Computed values

Task: estimate the DFT (r2SCAN) result for In₆Sn₈S₁₉ [P1, #1].
Answer: E_above_hull 22 meV per atom, E_coh per atom 3.52 eV per atom, theoretical density 4.89 g/cm3 and formation energy E_f calculated with spin–orbit coupling (SOC) -0.588 eV per atom

Q: What does r2SCAN+U give for Rb2Pu(PO4)2 [P-3]?
A: The E_above_hull is 0.0 meV per atom and the theoretical density is 4.20 g/cm3.

Task: estimate the DFT (r2SCAN) result for AgBiCuF₆ [C2/c, #15].
Answer: E_above_hull 105 meV per atom, E_coh per atom 3.53 eV per atom, theoretical density 6.01 g/cm3 and formation energy E_f calculated with spin–orbit coupling (SOC) -1.871 eV per atom

Q: What does r2SCAN+rVV10 give for P [P-3m1, #164]?
A: The E_above_hull is 53 meV per atom, the E_coh per atom is 3.50 eV per atom and the theoretical density is 2.38 g/cm3.
When P (P4 molecular solid) is measured, the density is 1.82 g/cm³ (298 K). When P (phase not stated) is measured, the cohesive energy is 75.6 kcal/mol, or 3.28 eV per atom.

Task: estimate the r2SCAN+rVV10 result for Sc(NH₃)₂Br₃ [P-1, #2].
Answer: E_above_hull 0.0 meV per atom, E_coh per atom 3.68 eV per atom and theoretical density 2.94 g/cm3

Task: estimate the r2SCAN+rVV10 result for CsRb₂AuO₂ [Pnma, #62].
Answer: E_above_hull 0.0 meV per atom, E_coh per atom 3.16 eV per atom, theoretical density 5.83 g/cm3 and formation energy E_f calculated with spin–orbit coupling (SOC) -1.164 eV per atom

Q: What does r2SCAN+rVV10 give for CsGdTeS [P-6m2, #187]?
A: The E_above_hull is 33 meV per atom, the E_coh per atom is 4.52 eV per atom, the theoretical density is 5.51 g/cm3 and the formation energy E_f calculated with spin–orbit coupling (SOC) is -1.857 eV per atom.

Task: estimate the r2SCAN+rVV10 result for C15H21BrO [P21].
Answer: E_above_hull 145 meV per atom, E_coh per atom 4.56 eV per atom and theoretical density 1.57 g/cm3

Task: estimate the r2SCAN+U result for Ba₂ScPuO₆ [Fm-3m, #225].
Answer: E_above_hull 0.0 meV per atom and theoretical density 7.20 g/cm3

Task: estimate the r2SCAN+rVV10 result for C₁₆H₁₄F₆N₄O₆S₂Te₂ [P-1, #2].
Answer: E_above_hull 320 meV per atom, E_coh per atom 4.66 eV per atom, theoretical density 2.43 g/cm3 and formation energy E_f calculated with spin–orbit coupling (SOC) -0.482 eV per atom

Task: estimate the r2SCAN+rVV10 result for TlUTe₂Cl [P2₁/m, #11].
Answer: E_above_hull 82 meV per atom, E_coh per atom 4.01 eV per atom and theoretical density 6.80 g/cm3

Task: estimate the DFT (r2SCAN) result for LiCuPaS₃ [P2₁/m, #11].
Answer: E_above_hull 46 meV per atom, E_coh per atom 4.86 eV per atom, theoretical density 5.80 g/cm3 and formation energy E_f calculated with spin–orbit coupling (SOC) -1.410 eV per atom